First-principles data

Q: What does SevenNet-0 (machine-learned potential) give for NbMn8Co3 [P3m1]?
A: The incompressibility is 156 GPa.

Task: estimate the r2SCAN + spin-orbit coupling result for Hf2CrB2 [P4/mbm, tetragonal].
Answer: magnetic anisotropy constant K 0.13 MJ/m³ and magnetic anisotropy energy (MAE) 0.051 meV per magnetic atom

Q: What does r2SCAN with hybrid band edges give for the single-layer MoS2/Al0.6Si0.4O1.7 interface (remark: a learned potential made the glass; this method failed its lab check)?
A: The conduction band offset (insulator relative to the semiconductor) is 2.426 eV and the valence band offset (semiconductor relative to the insulator) is 3.625 eV.

Q: What does r2SCAN+U give for a (221)-oriented LaCoB3O7 surface [Cmme, orthorhombic] (terminated by 2 O, with B beneath)?
A: The surface energy is 0.96 J/m^2.

Q: What does DFT (PBEsol) give for full-Heusler MnFe2Ge?
A: The lowest zone-centre optic mode frequency (negative when imaginary) is 232.3 cm^-1.

Q: What does DFT-LDA give for Li2CaY3S6 [C2/m, monoclinic]?
A: The mean density of states in a window of roughly ±0.4 eV centred on EF is 0.231 states/eV per atom.

Task: estimate the r2SCAN+rVV10 result for MnPdTe4 [C2/m, monoclinic].
Answer: volume dependence of the magnetic moment, ∂ln m/∂ln V 0.63 and modulus of hydrostatic compression 44.9 GPa

Q: What does r2SCAN + spin-orbit coupling give for BaCu2SnS4 [P3121, trigonal] (remark: The undoped crystal's own electrons and holes change the coefficient by 10 μV/K or more up to 10¹⁹ per cm³ at 900 K, and the second set's often at heavier doping and lower temperature too. Those values, of which some even have their sign reversed, hang on the gap, and on giving electrons and holes the same relaxation time. r2SCAN usually makes a gap too narrow. HSE06 gives these bands a gap of 1.60 eV)?
A: The intrinsic σ/τ along the a axis at 600 K is 0.0032 ×10¹⁸ per Ω m s, the intrinsic σ/τ along the a axis at 900 K is 0.065 ×10¹⁸ per Ω m s, the intrinsic σ/τ along c at 600 K is 0.0026 ×10¹⁸ per Ω m s and the intrinsic σ/τ along c at 900 K is 0.054 ×10¹⁸ per Ω m s.

Q: What does r2SCAN meta-GGA give for ordered AlAs0.25Sb0.75 [P-4m2, tetragonal] (uniaxially strained by -2% along [100])?
A: The mean atomic volume is 27.5 Å³ per atom.

Task: estimate the r2SCAN meta-GGA result for Sr2Au4SnGe3 [P-4m2, tetragonal].
Answer: average Bader charge of Sr 1.45 e, average Bader charge of Au -0.87 e, average Bader charge of Sn 0.38 e and average Bader charge of Ge 0.07 e

Q: What does r2SCAN meta-GGA give for Li3P7 [P212121, orthorhombic]?
A: The incompressibility is 26 GPa.

Task: estimate the r2SCAN meta-GGA result for Ca2Ni7GaP3 [I-4m2, tetragonal].
Answer: ħω_p (intraband, unscreened) 3.57 eV, smallest principal value of unscreened ħω_p 1.04 eV, lowest plasmon frequency 17.06 eV, localised surface plasmon Q factor (−ε1/ε2) for 633 nm light 0.28, solar absorptance of an opaque sample 43 % and T_lum (film thickness 10 nm) 31 %